First-principles data

compound & symmetry & method & remark & result \\
\hline
CsRbGeBr4 & No. 107 & HISS & - & volume of the conventional unit cell (Z = 2) 533.9 Å³ \\
Mg3Ta2Al18 & No. 227 & r²SCAN & - & volume of the conventional unit cell 3191 Å³; number of atoms in the cell 184; volume per atom 17.34 Å³ \\
Tl2Zn(H2P2O7)2·2H2O & No. 2 & r²SCAN & - & volume of the conventional unit cell 369.8 Å³; number of atoms in the cell 31 \\
Y2AsO2 & No. 139 & WC & - & volume of the conventional unit cell 178.2 Å³; number of atoms in the cell 10 \\
InGa2Al2P5 & No. 160 & GFN1-xTB (tight binding) & - & volume of the conventional unit cell (hexagonal axes, 30 atoms) 679.8 Å³; volume per atom 22.66 Å³ \\
Li2HgSiSe3Te & No. 8 & r²SCAN & - & volume of the conventional unit cell (16 atoms) 408.7 Å³ \\
LiC12 & P6/mmm & GFN1-xTB (tight binding) & - & volume of the conventional unit cell 110.8 Å³; number of formula units Z 1 \\
Hf4ZnC3Br & No. 11 & r²SCAN & - & volume of the conventional unit cell 279.7 Å³; number of formula units Z 2 \\
ordered In0.5Al0.5Bi & No. 115 & r²SCAN+rVV10 & - & volume of the conventional unit cell 138.9 Å³; number of atoms in the cell 4; volume per atom 34.72 Å³ \\
CaZn2Ga2 & No. 129 & PW91 & - & volume of the conventional unit cell 195.3 Å³; number of atoms in the cell 10 \\
Zr2Si & No. 62 & PBEsol & - & volume of the conventional unit cell (12 atoms) 230.6 Å³ \\
FrCuAs & No. 12 & PET-MAD-S 1.6 (machine-learned potential) & - & volume of the conventional unit cell 382.9 Å³; number of formula units Z 4 \\
Zr3Ir2RhGa3 & P-62m & PET-MAD-S 1.6 (machine-learned potential) & doubtful: it relaxed to a cell whose proportions differ from the given one's by over 8% & volume of the conventional unit cell 152.2 Å³; number of atoms in the cell 9 \\
Be2Zn3SSe4 & No. 160 & SevenNet-0 (machine-learned potential) & - & volume of the conventional unit cell (hexagonal axes, Z = 3) 615.5 Å³ \\
Ni6BBi2 & No. 225 & TM & - & volume of the conventional unit cell 460.1 Å³; number of formula units Z 4; volume per atom 12.78 Å³ \\
Y2NbS5 & P1 & r²SCAN+rVV10 & - & volume of the conventional unit cell 1423 Å³; number of atoms in the cell 72 \\
Mg6NPBi2 & No. 225 & GAM & - & volume of the conventional unit cell 827.7 Å³; number of atoms in the cell 40 \\
BaSnNbN3 & No. 14 & r²SCAN+rVV10 & - & volume of the conventional unit cell (Z = 4) 409.7 Å³; volume per atom 17.07 Å³ \\
φ-AgIn2 & No. 140 & PET-MAD-S 1.6 (machine-learned potential) & - & volume of the conventional unit cell (Z = 4) 270.2 Å³ \\
Ti5Rh3 & Im-3m & LDA & - & volume of the conventional unit cell 227.3 Å³; number of atoms in the cell 16; volume per atom 14.21 Å³ \\
Ca2La4Bi3 & No. 139 & r²SCAN & - & volume of the conventional unit cell (Z = 4) 1219 Å³ \\
LiMg2Ir3Ni3Ga3 & Imm2 & PET-OMat-S (machine-learned potential) & - & volume of the conventional unit cell 320.6 Å³; number of atoms in the cell 24 \\
LaBiSnS5 & No. 26 & r²SCAN+rVV10 & - & volume of the conventional unit cell (80 atoms) 1802 Å³; volume per atom 22.52 Å³ \\
MoMn3S4 & No. 215 & PBEsol & doubtful & volume of the conventional unit cell 150.7 Å³; number of atoms in the cell 8 \\